Computed values

compound & symmetry & case & functional & remark & result \\
\hline
Zr5Al3 & I4/mcm, no. 140 & - & r2SCAN meta-GGA & - & bulk modulus 107 GPa \\
TiSb3S8 & R-3m & - & r2SCAN+rVV10 & - & rms displacement along one axis at 298 K (Ti) 0.114 Å; rms displacement along one axis at 298 K (Sb) 0.105 Å; rms displacement along one axis at 298 K (S) 0.112 Å \\
TaW4 & R-3m & +2% biaxial strain in the (11-20) plane & GGA-PBEsol & - & density of states within about 0.2 eV of the Fermi level 0.389 states/eV per atom; energy relative to the unstrained cell 17.98 meV/atom; mean in-plane stress, positive in tension 8.832 GPa \\
NbCu2 & P6/mmm, no. 191 & - & r2SCAN meta-GGA & - & calculated band gap 0.00 eV \\
Ca2CoRhO6 & P-1, no. 2 & - & r2SCAN meta-GGA & - & nearest neighbours (Co–O) 1.89 Å; nearest neighbours (Rh–O) 1.97 Å; nearest neighbours (Ca–O) 2.26 Å \\
ScInO3 & R-3, no. 148 & O self-interstitial, at the chemical potential limit most favorable to the defect & r2SCAN with HSE06 band edges & - & formation energy with Fermi level in mid gap 2.69 eV \\
AgZn2AlSe4 & I-42m & - & HSE06 hybrid DFT & - & calculated band gap 2.21 eV \\
TmTl (100) grown on barium magnesium tungstate (100) & - & - & r2SCAN+rVV10 & - & shortest distance across 2.30 Å; interface dipole 0.260 eV \\
Pb4HgSeTe4 & I4mm, no. 107 & - & HSE06 hybrid DFT & - & density of states within about 0.2 eV of the Fermi level 0.209 states/eV per atom \\
Ba4TiN4 & P-1, no. 2 & Fe atom occupying a Ti lattice site, in equilibrium with the competing phases the host would decompose into & r2SCAN with HSE06 band edges & further charges may be stable & formation energy with Fermi level at valence band top (charge -3) 6.43 eV \\
Y2AuSb4 & P-4m2, no. 115 & - & r2SCAN+rVV10 & - & colour CIELAB (L*) 74; colour CIELAB (a*) 0.00; colour CIELAB (b*) 0.00; colour CIELAB (C*) 1 \\
NaIn2AsSe2 & I-4m2, no. 119 & - & r2SCAN+rVV10 & - & magnetic moment 0.00 μB per atom \\
Ruddlesden-Popper Ca3Ti2O7 & - & electron carriers & r2SCAN+SOC & - & highest power factor over relaxation time (300 K) 11 ×10¹⁰ W/(m K² s); highest power factor over relaxation time (600 K) 22 ×10¹⁰ W/(m K² s); highest power factor over relaxation time (900 K) 32 ×10¹⁰ W/(m K² s) \\
Ba2BS6 & P21/c, no. 14 & - & r2SCAN+rVV10 & - & elastic constant (C46) -4.1 GPa \\
YAg2Zn9 & R-3m & - & r2SCAN meta-GGA & - & bulk modulus 92 GPa \\
La3Cd2As6 & C2/m, no. 12 & - & r2SCAN meta-GGA & metallic, and in good metals electrons carry most of the heat & bulk over shear modulus 1.70; longitudinal sound speed 4.35 km/s; transverse sound speed 2.50 km/s; mean sound speed 2.77 km/s; Debye temperature 283 K; minimum lattice thermal conductivity 0.61 W/(m K) \\
V4ZnGaN2 & P-6m2 & - & r2SCAN meta-GGA & - & formation energy -0.81 eV per atom \\
YbI2 & P-3m1 & electrons & HSE06+SOC & - & Seebeck coefficient at 300 K (doping 1e+18 per cm³) -556 μV/K; Seebeck coefficient at 300 K (doping 1e+19 per cm³) -359 μV/K; Seebeck coefficient at 300 K (doping 1e+20 per cm³) -174 μV/K; Seebeck coefficient at 300 K (doping 1e+21 per cm³) -55 μV/K \\
TiGeO4 & I-4m2, no. 119 & temperature: 300 K & r2SCAN meta-GGA & - & frequency below which heat is carried (50%) 99 cm-1; frequency below which heat is carried (90%) 293 cm-1 \\
BaAg2SiSe3S & P1, no. 1 & - & r2SCAN+rVV10 & - & highest phonon frequency 517 cm-1; highest longitudinal phonon frequency at gamma 517 cm-1; mean phonon frequency 156 cm-1; Debye temperature of the mean phonon frequency 300 K; widest phonon gap 125 cm-1; zero point energy 29.0 meV/atom \\
CaThB8 & Cmmm, no. 65 & - & r2SCAN meta-GGA & - & wavelength (dip in reflectance) 440 nm; reflectance (dip in reflectance) 28 % \\
RbH2I & Pmmn, no. 59 & - & r2SCAN+rVV10 & - & electron effective mass 1.00 electron masses \\
FeRuRhGe & F-43m, no. 216 & - & HSE06 hybrid DFT & - & density of states within about 0.2 eV of the Fermi level 0.267 states/eV per atom; spin polarisation near the Fermi level 40.49 %; largest spin moment on one atom 3.616 μB \\
ordered Mg0.5Cd0.25Hg0.25Te & P3m1, no. 156 & -2% biaxial strain parallel to (0001) & r2SCAN meta-GGA & - & energy relative to the unstrained cell 6.212 meV/atom; mean in-plane stress, positive in tension -1.460 GPa \\
Li2ScSiN3 & C2/m, no. 12 & - & r2SCAN meta-GGA & - & volume 10.1 Å³ per atom \\
TiZr2Si2 & P4/mbm & - & PET-MAD-S 1.6 (machine-learned potential) & - & formation energy -0.92 eV per atom \\
(112) CaAl4 surface & I4/mmm, no. 139 & - & r2SCAN meta-GGA & - & surface energy 0.74 J/m² \\
Mg2Mo3O8 & C2/m & - & GGA-PBEsol & - & shear modulus (Hill average) 60.57 GPa; Young's modulus (Hill average) 162.1 GPa; Poisson's ratio (Hill average) 0.338; longitudinal speed of sound in a polycrystal 6.709 km/s; transverse speed of sound in a polycrystal 3.321 km/s; elastic Debye temperature 502.0 K \\
low-temperature 2H-BaMnO3 & - & - & r2SCAN+U and HSE06 & - & highest polar longitudinal frequency 689 cm-1 \\
cubic CeO2 & - & interstitial H, at the chemical potential limit most favorable to the defect & r2SCAN with HSE06 band edges & - & formation energy with Fermi level at valence band top (charge +1) -1.20 eV; formation energy with Fermi level at valence band top (charge 0) 1.80 eV; formation energy with Fermi level at valence band top (charge -1) 5.24 eV \\
Lu6CoRhNi4 & I4/mmm, no. 139 & - & HSE06 hybrid DFT & doubtful & volume 18.9 Å³ per atom \\
orthorhombic YF3 & - & positive charge carriers (holes) & r2SCAN+SOC & The holes are so heavy that they may hop rather than move in bands, which the calculation assumes & highest power factor over relaxation time (300 K) 15 ×10¹⁰ W/(m K² s); highest power factor over relaxation time (600 K) 16 ×10¹⁰ W/(m K² s); highest power factor over relaxation time (900 K) 16 ×10¹⁰ W/(m K² s) \\